DFT results

Q: What does HSE06 give for Sr-site Ca (Ca_Sr) in Sr₂Cu₃O₅ in Cmmm (1-in-8 replacement)?
A: The N(E) within ~0.4 eV of EF is 0.209 states/eV per atom.

Task: estimate the r2SCAN+SOC result for Sb-site Bi (Bi_Sb) in Ni₃Sb in Pm3̄n (1-in-8 replacement).
Answer: N(E) within ~0.4 eV of EF 1.098 states/eV per atom

Q: What does GAM give for a neutral interstitial He atom (Heᵢ) in SrMg₂Zn₉ in C2/m (36-atom host supercell)?
A: The N(E) within ~0.4 eV of EF is 0.285 states/eV per atom.

Q: What does r2SCAN+rVV10 give for Hf₄CAs in I4₁md?
A: The N(E) within ~0.4 eV of EF is 0.396 states/eV per atom.

Task: estimate the PBEsol result for a neutral Zn monovacancy (V_Zn) (site 3 of 3) in Ba₂Zn₄Ga₃Si in P4̄m2 (30-atom host supercell).
Answer: N(E) within ~0.4 eV of EF 0.482 states/eV per atom

Q: What does OFR2 give for Fe₂Pd₃Au in P4/mmm (treated as non-magnetic)?
A: The N(E) within ~0.4 eV of EF is 1.819 states/eV per atom.

Task: estimate the PBEsol result for Ni substituting for Co (11-fold site) in CuCo2Ge2 in P2/c (1 in 12) (remark: doubtful: it relaxed to a cell whose proportions differ from the given one's by over 8%).
Answer: N(E) within ~0.4 eV of EF 0.605 states/eV per atom, spin polarization around the Fermi energy -1.58 %, cell spin magnetic moment 0.927 μB and max. atomic spin moment ms 0.231 μB

Q: What does PBEsol give for CoRuZrSi₂ in F222?
A: The N(E) within ~0.4 eV of EF is 0.529 states/eV per atom.

Task: estimate the PBEsol result for CoPd6Zn in P4/mmm.
Answer: N(E) within ~0.4 eV of EF 1.109 states/eV per atom, spin polarization around the Fermi energy -32.56 % and max. atomic spin moment ms 2.061 μB

Task: estimate the PBEsol result for HfCuSn in I4/mmm.
Answer: N(E) within ~0.4 eV of EF 0.375 states/eV per atom

Q: What does r2SCAN give for MnZn3Pt12 in Im-3m?
A: The N(E) within ~0.4 eV of EF is 0.720 states/eV per atom, the spin polarization around the Fermi energy is 6.09 %, the Voigt–Reuss–Hill shear modulus is 78.35 GPa, the E_VRH is 211.4 GPa, the stiffness matrix element C11 is 304.8 GPa and the stiffness matrix element C12 is 197.2 GPa.

Task: estimate the r2SCAN+SOC result for a neutral Ag-on-In antisite in Y3PtAuAgIn3 in P3 (27-atom cell) (remark: doubtful).
Answer: N(E) within ~0.4 eV of EF 0.439 states/eV per atom